compound  symmetry  method  result
SrLaO2I  No. 63  r²SCAN+rVV10  hull distance 0.0 meV per atom; atomisation energy per atom 5.78 eV/atom; calculated density 5.34 g/cc; DFT+SOC formation energy -3.107 eV/atom
MgVI6  R-3m  r²SCAN+U+rVV10  hull distance 207 meV per atom; calculated density 3.38 g/cc; DFT+SOC formation energy -0.535 eV/atom
KCu2NbS4  Ama2  r²SCAN  hull distance 0.0 meV per atom; atomisation energy per atom 4.36 eV/atom; calculated density 3.41 g/cc
FeTiTe3  No. 11  r²SCAN+rVV10  hull distance 31 meV per atom; atomisation energy per atom 3.98 eV/atom; calculated density 5.96 g/cc; DFT+SOC formation energy -0.502 eV/atom